Calculated properties

N-type conduction in monoclinic Li$_3$Ba$_2$NbN$_4$ (space group C2/c, No. 15) was studied in HSE06+SOC, where its S (900 K, doping 1e+18 cm⁻³) equals -773 μV K⁻¹, its S (900 K, doping 1e+19 cm⁻³) equals -575 μV K⁻¹, its S (900 K, doping 1e+20 cm⁻³) equals -376 μV K⁻¹ and its S (900 K, doping 1e+21 cm⁻³) equals -179 μV K⁻¹.

Within r2SCAN+SOC, n-type conduction in x-calcium orthosilicate is found to have a S (900 K, doping 1e+18 cm⁻³) of -553 μV K⁻¹, a S (900 K, doping 1e+19 cm⁻³) of -356 μV K⁻¹ and a S (900 K, doping 1e+20 cm⁻³) of -171 μV K⁻¹.